Simulation summary

r2SCAN with HSE06 band edges predicts that hydrogen in an interstitial position (H_{i}) in BiCu2LaO2S2 in P4mm has a donor level (0/+1) above E_v of 1.42 eV and a donor level (0/+1) below E_c of 0.00 eV. hybrid DFT (HSE06) predicts that strontium-site lithium (Li_{Sr}) in SrBe3O4 (strontium beryllium oxide) in P-62c (remark: further charges may be stable) has a donor level (0/+1) above E_v of 0.34 eV, a donor level (0/+1) below E_c of 5.39 eV, an acceptor level (−1/0) above E_v of 0.91 eV and an acceptor level (−1/0) below E_c of 4.81 eV. r2SCAN+rVV10 with HSE06 band edges predicts that a tellurium interstitial (Te_{i}) in Cd2SeTe in P-4m2 has a double donor level (+1/+2) above E_v of 0.04 eV, a double donor level (+1/+2) below E_c of 1.32 eV, a donor level (0/+1) above E_v of 0.31 eV and a donor level (0/+1) below E_c of 1.04 eV. hybrid DFT (HSE06) gives silicon on the beryllium site (Si_{Be}) in BeNa2O4Si in P21/c (remark: further charges may be stable) a transition level (0/+2) above E_v of 4.58 eV and a transition level (0/+2) below E_c of 1.95 eV.